Computed values

With r2SCAN+U, we obtain for a (100)-oriented melilite-type Ba2FeGe2O7 surface (Ba-terminated, with O and GeO beneath) an on-site magnetic moment μ of the outermost Fe atoms of 3.27 μB.
With r2SCAN, we obtain for a (100)-oriented Ruddlesden–Popper Sr4Ru3O10 surface (space group Cmce) (O-terminated, with Sr beneath) an on-site magnetic moment μ of the outermost Ru atoms of 1.10 μB.
With r2SCAN, we obtain for the (010) surface of Ca2CoRhO6 (space group P-1) (ending in half a plane of Co over O) an on-site magnetic moment μ of the outermost Co atoms of 2.48 μB and an on-site magnetic moment μ of the outermost Rh atoms of 0.74 μB.
Calculations on a (100)-oriented V3Te4 surface (space group C2/m) (terminated by half a layer of V, with Te beneath) with r2SCAN yield an on-site magnetic moment μ of the outermost V atoms of 0.61 μB.
With r2SCAN, we obtain for a (101)-oriented Cr3Al4 surface (space group I4/mmm) (terminated by half a layer of Cr, with Al and Cr beneath) an on-site magnetic moment μ of the outermost Cr atoms of 3.78 μB.
Calculations on a (100)-oriented orthorhombic SmVO3 surface (terminated by 2 O, with Sm beneath) with r2SCAN+U (remark: 4f moments left out) yield an on-site magnetic moment μ of the outermost V atoms of 1.38 μB.
With r2SCAN, we obtain for a (110)-oriented EuPdGa3 surface (space group Cmcm) (Ga-terminated, with 2 Ga beneath) an on-site magnetic moment μ of the outermost Eu atoms of 6.79 μB.
Calculations on a (101)-oriented UCu2Si2 surface (space group I4/mmm) (terminated by half a layer of U, with Cu beneath) with r2SCAN yield an on-site magnetic moment μ of the outermost U atoms of 2.62 μB.
With r2SCAN, we obtain for a (100)-oriented CaCo2Ga3 surface (space group Cmcm) (terminated by half a layer of CaGa, with Ga beneath) an on-site magnetic moment μ of the outermost Co atoms of 1.40 μB.
Calculations on a (110)-oriented Li4NpO5 surface (space group I4/m) (Li-terminated, with O and Li beneath) with r2SCAN yield an on-site magnetic moment μ of the outermost Np atoms of 0.95 μB.
With r2SCAN, we obtain for a (001)-oriented YCoGe surface (space group Pnma) (Y-terminated, with Ge beneath) an on-site magnetic moment μ of the outermost Co atoms of 0.99 μB.
Calculations on a (11-1)-oriented SrVO3 surface (space group P21/m) (O-terminated, with 2 O beneath) with r2SCAN+U yield an on-site magnetic moment μ of the outermost V atoms of 0.71 μB.